DFT results

compound & space group & theory & result \\
\hline
ZrS2 & C2/m & r2SCAN+rVV10 & unit-cell volume 3789 Å³; number of atoms in the cell 156 \\
Ca2Pd3Ge & R-3m & r²SCAN & volume of the unit cell (hexagonal axes, Z = 3) 336.3 Å³; volume per atom 18.68 Å³ \\
Al10As2Sb3P5 & Pm & GGA-PBEsol & unit cell volume 466.9 Å³; number of atoms in the cell 20 \\
MgMn₂Pd₄Sb & P4/mmm & r²SCAN & unit cell volume 127.8 Å³; number of formula units Z 1 \\
Ta5Mo4 & I4/mmm & PET-MAD-S 1.6 (machine-learned potential) & conventional cell volume (Z = 2) 306.1 Å³ \\
SiGeS₂Se₂ & C2/m & r2SCAN+D3(BJ) & volume of the conventional unit cell (12 atoms) 246.2 Å³ \\
Fr₆Be₈O₁₁ & P1̄ & r²SCAN & cell volume 432.7 Å³; number of atoms in the cell 25 \\
La₂RhGe₆ & P3̄m1 & r²SCAN & unit cell volume 181.1 Å³; number of atoms in the cell 9 \\
TaNbCu3Ti3 & P4mm & GGA-PBEsol & conventional cell volume 119.0 Å³; number of formula units Z 1; volume per atom 14.88 Å³ \\
SrVO₃ & P4mm & HSE & cell volume V (5 atoms) 57.80 Å³ \\
Hf₂CN & Cm & SevenNet-l3i5 (machine-learned potential) & volume of the conventional unit cell (24 atoms) 291.2 Å³ \\
LaBC₅ & I4̄m2 & r²SCAN & volume of the conventional unit cell (Z = 2) 119.4 Å³ \\